DFT results

Calculations on C4ErNb3 (R-3m) with r²SCAN yield a crystal density of 8.51 g cm⁻³, an energy relative to competing phases of 0 meV per atom and a D(EF) of 0.33 per eV per atom. With PBE, we obtain for Al2NP (P3m1) a frequency of the lowest Γ-point optical mode (negative values denote imaginary frequencies) of 149.4 cm-1. Calculations on Fe4K2O7 (P-31m) with r2SCAN+U fit to orders yield a magnon band width W_mag (fit to spin configurations) of 122 meV, a Weiss temperature θ from a fit to spin-configuration energies of -1140 K, a magnon velocity vm by energy-mapping analysis of 30.0 km/s and a molecular-field Néel point (fit to ordered spin states) of 1062 K. Calculations on AsPd5Sn (P4/mmm) with r²SCAN yield an E_form of -0.48 eV per atom. With r²SCAN, we obtain for CaCoSn3 (Pm-3m) a frequency of the highest optical mode at q = 0 neglecting LO–TO splitting of 251 cm-1 and a minimum optical vibrational frequency of -104 cm-1. With vdW-DF3-opt2, we obtain for BiCdISe2 (C2/m) a crystal density of 6.91 g cm⁻³ and an energy relative to competing phases of 8 meV per atom. Calculations on rocksalt titanium(III) nitride (under uniaxial strain of +1.2% in the [001] direction) with MEAM (force field) yield an elastic strain energy of 2.465 meV per atom and a longitudinal stress in uniaxial tension (+) or compression (−) of 6.860 GPa. Calculations on BCSc (P-6m2) with r2SCAN+rVV10 yield an energy relative to competing phases of 23 meV per atom and a D(EF) of 0.09 per eV per atom. Calculations on Cl6CrRb2Sn (I4/mmm) with r2SCAN+U+rVV10 yield an atomic volume of 28.7 Å3/atom. With PBE with saddles, we obtain for 2 nm of ZrN with Σ5(210) boundaries lined with Cl a common logarithm of the failure time tf in hours of 6.38, a copper solution energy E_sol of 0.836 eV and a migration barrier of copper of 1.24 eV. Calculations on CMo2N2Nb (I4mm) with PBE yield an electronic DOS in a window of about ±0.2 eV centered on the Fermi energy of 0.547 states/eV per atom. Calculations on Bi4I2Sr3 (I4/mmm) with rev-vdW-DF2 yield an atomic volume of 36.1 Å3/atom.